Computed values

When Ti6WRh5 in Cmmm is calculated with r2SCAN meta-GGA, the unscreened plasma energy of free electrons is 4.08 eV, the least unscreened plasma energy over polarisations is 3.61 eV, the lowest plasmon is 11.45 eV, the sunlight absorbed by an opaque piece is 41 %, the daylight through a 10 nm film is 15 % and the width of hyperbolic range is 0.00 eV.